First-principles data

Br2 Cl2 W1 in C2/m was studied in r2SCAN+U+rVV10, where its Weiss constant θ equals -94 K.
A neutral H interstitial in HfCuGaAl in Pmmm (32-atom cell) was studied in r2SCAN, where its maximum displacement of a host atom from its unrelaxed position equals 0.247 Å.
Within r2SCAN, La2Pd4Cu3 in Cmce is found to have an electronic DOS at the Fermi energy of 0.38 per eV per atom.
Within HSE06, F6 Fr2 Na1 Rh1 in Fm$\bar{3}$m is found to have a theoretical E$_g$ of 4.35 eV.
Within r2SCAN+U, Al1 O6 Pu1 Sr1 in P$\bar{3}$1c is found to have an onset of opposite-spin states below the top of the valence band of 0.10 eV and an E$_{CBM}$(opposite spin) − E$_{CBM}$ of 0.29 eV.
Holes in Mg2Si2AsP3 in C2 was studied in r2SCAN+SOC, where its 600 K Seebeck coefficient when doped to 1e+18 carriers per cubic centimeter equals 650 μV/K, its 600 K Seebeck coefficient when doped to 1e+19 carriers per cubic centimeter equals 456 μV/K, its 600 K Seebeck coefficient when doped to 1e+20 carriers per cubic centimeter equals 285 μV/K and its 600 K Seebeck coefficient when doped to 1e+21 carriers per cubic centimeter equals 143 μV/K.
Within GW (G0W0@r2SCAN), ilmenite-type CoMnO$_3$ is found to have a theoretical E$_g$ of 1.17 eV.
Neutral Ar in an interstitial position (Ar$_{\mathrm{i}}$) in As2 Ba1 O8 Pt1 in C2/m (simulation box of 36 atoms) was studied in HSE06, where its maximum displacement of a host atom from its unrelaxed position equals 0.382 Å.
Within r2SCAN, As1 F6 K1 in R$\bar{3}$ (+3% [0001] uniaxial strain, lateral dimensions fixed) is found to have a lowest optical phonon frequency at Γ (imaginary shown as negative) of 62.62 cm⁻¹, an average electronic part of the relative permittivity of 1.938, a long-wavelength refractive index n$_∞$ averaged over polarisation directions of 1.392 and a refractive index difference n$_e$ − n$_o$ of 0.009.
Cu1 Mn5 Pd6 in Immm was studied in r2SCAN, where its largest local spin moment inside an integration sphere equals 4.13 μB.
Within r2SCAN, a Ta-on-La substitution (TaLa) in amorphous O$_{60}$La$_{20}$Al$_{20}$ (site-averaged value, E$_F$ = E$_v$, elemental references Ta (bcc) and La (dhcp, ABAC stacking)) (remark: the same calculation in HSE06 failed its lab check; a learned potential made the glass) is found to have a ΔH$_f$ of the defect, charge state +2 of -1.94 eV, a ΔH$_f$ of the defect, charge state +1 of 1.25 eV, a ΔH$_f$ of the defect, charge state 0 of 4.78 eV and a ΔH$_f$ of the defect, charge state -1 of 8.59 eV.
P63/mmc C(0001) on Fm-3m TbN(100) was studied in r2SCAN+rVV10 (remark: this method failed a lab check: work of separation), where its work of separation per unit area equals 0.491 J/m2.
In2GaBAs4 in Pmm2 was studied in r2SCAN, where its lowest optical phonon frequency at Γ (imaginary shown as negative) equals 57.34 cm⁻¹, its average κ$_L$ at 300 K equals 12.99 W m⁻¹ K⁻¹ and its lattice thermal conductivity (κ$_{xx}$ + κ$_{yy}$ + κ$_{zz}$)/3 at 300 K with one isotope per element equals 13.08 W m⁻¹ K⁻¹.
Within r2SCAN+U+rVV10, Cs6ZnFeO5 in Cm is found to have an electron effective mass m* of 0.48 m_0.
F6 Y1 Zn1 in Fm$\bar{3}$m was studied in r2SCAN, where its free-carrier plasma frequency equals 1.90 eV, its v$_F$,rms equals 2.75 ×10⁵ m/s, its bulk resistivity × electron mean free path equals 38.1 ×10⁻¹⁶ Ω m² and its transport spin polarisation equals -100 %.
MgAl2Si2O8 in Cmce was studied in DD-RSH-CAM, where its theoretical lowest direct band-to-band transition energy minus band gap in DD-RSH-CAM equals 0.14 eV.